Simulation summary

1. spinel cadmium ferrite: r2SCAN+U field gradient Vzz (Cd) 0.57 ×10²¹ V/m², field gradient's asymmetry (Cd) 0.15, field gradient Vzz (Fe) -3.99 ×10²¹ V/m², field gradient's asymmetry (Fe) 0.10, field gradient Vzz (O) 0.77 ×10²¹ V/m², field gradient's asymmetry (O) 0.53
2. Tb5O4(SeO3)2Cl3 [C2/m]: DFT-r2SCAN field gradient Vzz (Se) -36.7 ×10²¹ V/m², field gradient's asymmetry (Se) 0.10
3. LaY2ScBi4 [P2/m]: r2SCAN+rVV10 field gradient Vzz (La) 0.75 ×10²¹ V/m², field gradient's asymmetry (La) 0.76, quadrupole coupling size (La) 3.74 MHz, highest NQR line (La) 0.751 MHz, field gradient Vzz (Sc) -0.22 ×10²¹ V/m², field gradient's asymmetry (Sc) 0.38
4. Sc4AsTe4 [C2/m]: r2SCAN+rVV10 field gradient Vzz (As) -0.37 ×10²¹ V/m², field gradient's asymmetry (As) 0.07, quadrupole coupling size (As) 2.76 MHz, highest NQR line (As) 1.38 MHz
5. nickel(II) sulfate (NiSO4) [Pmn21]: r2SCAN+U field gradient Vzz (Ni) 2.18 ×10²¹ V/m², field gradient's asymmetry (Ni) 0.18, quadrupole coupling size (Ni) 8.56 MHz, highest NQR line (Ni) 4.30 MHz, field gradient Vzz (S) -3.01 ×10²¹ V/m², field gradient's asymmetry (S) 0.06
6. RbBi2 [Fd-3m]: r2SCAN+rVV10 field gradient Vzz (Rb) 0.00 ×10²¹ V/m², field gradient Vzz (Bi) 53.3 ×10²¹ V/m², field gradient's asymmetry (Bi) 0.00, quadrupole coupling size (Bi) 544 MHz, highest NQR line (Bi) 90.7 MHz
7. BaNiUS3 (barium nickel uranium sulfide) [Cmcm]: DFT-r2SCAN field gradient Vzz (Ba) -4.84 ×10²¹ V/m², field gradient's asymmetry (Ba) 0.38, quadrupole coupling size (Ba) 27.6 MHz, highest NQR line (Ba) 14.2 MHz, field gradient Vzz (Ni) -1.05 ×10²¹ V/m², field gradient's asymmetry (Ni) 0.67
8. Pt2InSn [Pmmn]: DFT-r2SCAN field gradient Vzz (In) 7.51 ×10²¹ V/m², field gradient's asymmetry (In) 0.29, quadrupole coupling size (In) 140 MHz, highest NQR line (In) 23.2 MHz, field gradient Vzz (Sn) 7.50 ×10²¹ V/m², field gradient's asymmetry (Sn) 0.19
9. La2InSbO7 [Imma]: DFT-r2SCAN field gradient Vzz (In) -8.95 ×10²¹ V/m², field gradient's asymmetry (In) 0.83, quadrupole coupling size (In) 167 MHz, highest NQR line (In) 26.2 MHz, field gradient Vzz (Sb) 12.1 ×10²¹ V/m², field gradient's asymmetry (Sb) 0.28
10. Sc5Si2Bi2 [Cmce]: DFT-r2SCAN field gradient Vzz (Si) 2.50 ×10²¹ V/m², field gradient's asymmetry (Si) 0.41, field gradient Vzz (Bi) -8.39 ×10²¹ V/m², field gradient's asymmetry (Bi) 0.87, quadrupole coupling size (Bi) 85.7 MHz, highest NQR line (Bi) 13.4 MHz
11. Y2Rh3PdGa4 intermetallic [P-4m2]: DFT-r2SCAN field gradient Vzz (Y) 2.87 ×10²¹ V/m², field gradient's asymmetry (Y) 0.29, field gradient Vzz (Pd) 7.81 ×10²¹ V/m², field gradient's asymmetry (Pd) 0.00, quadrupole coupling size (Pd) 125 MHz, highest NQR line (Pd) 37.4 MHz
12. Y2Ir5P2 (yttrium iridium phosphide) [P4/mmm]: DFT-r2SCAN field gradient Vzz (P) 5.04 ×10²¹ V/m², field gradient's asymmetry (P) 0.00